DFT results

Within rigid-ion Morse (force field), triclinic SnGe2SiO8 (space group P-1, no. 2) is found to have a conventional cell volume of 116.7 Å³ and a number of formula units Z of 1.
Within r2SCAN, Ti2SiO (space group R3m) is found to have a cell volume V (hexagonal axes) of 146.3 Å³ and a number of atoms in the cell of 12.